First-principles data

At the DFT-HSE06 level, tetragonal Ba2Cu2MnO2Se2 [I4/mmm] (remark: other calculations of this phase find no net moment) shows a magnetic moment of 5.00 μB per formula unit. According to DFT-PBE, cubic TaWCo4 [F-43m] (remark: another spin order may be lower) has a total magnetic moment of 1.14 μB per formula unit. According to r2SCAN+SOC, Fe2AlB2 MAB phase has a magnetic moment of 2.99 μB/formula unit. According to DFT (LDA), orthorhombic FeOCl [Pmmn] (remark: not the ground state) has a total magnetic moment of 3.66 μB/formula unit. According to DFT-r2SCAN, tetragonal spinel Zn2GeO4 has a total spin moment of 0.00 μB/formula unit. At the DFT-r2SCAN level, BaAl2S4 [Cccm] shows a magnetic moment of 0.00 μB/formula unit. According to r2SCAN+rVV10, tetragonal NaNi4Sn2 [I4/mcm] has a net moment per formula unit of 0.00 μB. At the HISS level, Mn2In3 [P4/m] (remark: not the ground state) shows a total magnetic moment per formula unit of 8.73 μB. According to DFT-r2SCAN, orthorhombic YRhSi2 [Cmcm] has a total spin moment of 0.00 μB/formula unit. At the PBE0 level, rhombohedral GaAl3O6 [R-3c] shows a net moment per formula unit of 0.00 μB. At the optB88-vdW level, ilmenite NiTiO3 [R-3] (remark: in its own antiferromagnetic order) shows a magnetic moment of 0.00 μB per formula unit. At the DFT-r2SCAN level, CdAu2F8 [I4/m] shows a total spin moment of 0.00 μB per formula unit. According to r2SCAN+rVV10, rhombohedral Ba2ZnTeO6 [R-3m] has a total magnetic moment of 0.00 μB/formula unit. At the DFT-HSE06 level, tetragonal perovskite SrRuO3 [I4/mcm] shows a total spin moment per formula unit of 2.0 μB. At the r2SCAN+U level, monoclinic NaLaBiFeO6 [P21] shows a magnetic moment per formula unit of 0.00 μB. At the DFT-PBEsol level, breithauptite (NiSb) [P63/mmc] shows a total spin moment of 0.00 μB per formula unit.